r2SCAN+rVV10 run on KDyMnSe₃ (Cmcm, No. 63) finished: volume = 27.1 Å³/atom
r2SCAN+U run on Ba₂AmWO₆ (C2/m, No. 12) finished: energy of formation = -2.95 eV/atom
r2SCAN run on Ca₃Pt₂Ge₃ (Cmcm, No. 63) finished: states at Fermi level with spin-orbit coupling = 0.46 per eV per atom
PBEsol run on epsilon-Ag3Sn (Pmmn), -1.5% uniaxial strain along [010] (remark: doubtful) finished: density of states within about 0.2 eV of the Fermi level = 0.263 states/eV per atom
r2SCAN+rVV10 run on Hf₂SbTe₂ (R3̄m, No. 166) finished: resistivity times mean free path along worst axis = 131 ×10⁻¹⁶ Ω m²
r2SCAN run on ZrOsAl (Amm2, No. 38), (111) face finished: surface energy = 2.22 J/m2
r2SCAN run on La₄IrCu₃ (Pmm2, No. 25) finished: energy of formation = -0.33 eV/atom
r2SCAN run on Sr₂ScAlS₅ (Cmc2₁, No. 36) finished: rms displacement along one axis at 0 K (Sr) = 0.045 Å, rms displacement along one axis at 0 K (Sc) = 0.047 Å, rms displacement along one axis at 0 K (Al) = 0.052 Å, rms displacement along one axis at 0 K (S) = 0.053 Å
r2SCAN+rVV10 run on YbBrCl2 (C2/m) finished: mean Bader charge (Yb) = 2.01 e, mean Bader charge (Br) = -0.62 e, mean Bader charge (Cl) = -0.70 e
HSE12s+SOC run on Lu₂InGaN₄ (Amm2, No. 38) finished: bulk modulus = 145 GPa
r2SCAN run on CuIrO₂ (P1̄, No. 2) finished: calculated band gap = 0.00 eV
r2SCAN shifted to the HSE06 gap with spin–orbit coupling run on CaSn4Te5 (I4/mmm) finished: refractive index at 589 nm (across c) = 3.11, refractive index at 589 nm (along c) = 4.99
HSE06 run on Bi₁₄MoO₂₄ (P1, No. 1), (11̄1) face, BiO termination above Bi₂O₃, from the bulk band edges finished: surface ionization energy = 5.86 eV
r2SCAN+rVV10 run on CrMoSe2S2 (P-6m2) finished: rms displacement at 298 K (S, c) = 0.083 Å, rms displacement at 298 K (S, perpendicular to c) = 0.075 Å
PBEsol run on Hf₂CBi (P6₃/mmc, No. 194) finished: bulk modulus = 140 GPa
r2SCAN run on ScNbAs₂ (R3m, No. 160) finished: mean Bader charge (Sc) = 1.61 e, mean Bader charge (Nb) = 1.22 e, mean Bader charge (As) = -1.42 e
r2SCAN run on SrZnSbF (P4/nmm, No. 129), (100) face, SrZnSbF termination above SrZnSbF finished: surface energy = 0.60 J/m2
r2SCAN+rVV10 with HSE06 band edges run on orthorhombic LaOS(110) covered by hexagonal MnAs(101̄0) (remark: this method failed a lab check: a barrier's change between two metals on one substrate) finished: electron barrier = 1.76 eV, hole barrier = 0.751 eV
r2SCAN+rVV10 with HSE06 band edges run on alpha-zirconium diiodide (P2₁/m, No. 11), tellurium substitutional on iodine, 2e site at (0.95, 0.25, 0.65), most favorable growth conditions for the defect finished: formation energy with Fermi level at valence band top (charge 0) = 0.44 eV, formation energy with Fermi level at valence band top (charge -1) = 0.92 eV
r2SCAN run on GaNbF₆ (P312, No. 149) finished: electron density of states mass = 16 m_e, effective density of conduction states at 300 K = 1.6e+21 per cm³, distance to the next conduction band = 0.01 eV, hole mass = 1.8 m_e, hole density of states mass = 1.8 m_e, effective density of valence states at 300 K = 5.9e+19 per cm³
r2SCAN run on Ba₂CaWN₄ (Fddd, No. 70) finished: r2SCAN gap without the coupling = 2.29 eV
PBEsol+DMFT at 600 K with a fixed double counting, paramagnetic run on Co₂TiIn (P4/mmm, No. 123) finished: paramagnet's gap by DMFT = 0.0 eV, mass enhancement by DMFT = 1.73, electronic heat capacity coefficient γ by DMFT, per formula unit = 18.5 mJ/(mol K²), largest instantaneous local moment along one axis by DMFT = 1.59 μB, paramagnet's largest lasting local moment along one axis by DMFT = 0.39 μB
r2SCAN+rVV10 run on Cs3KNa2As2 (P3m1) finished: distance to the next valence band = 0.00 eV
r2SCAN run on Ca₂Au₄Zn₅ (Fmmm, No. 69) finished: mean Bader charge (Ca) = 1.45 e, mean Bader charge (Au) = -0.96 e, mean Bader charge (Zn) = 0.19 e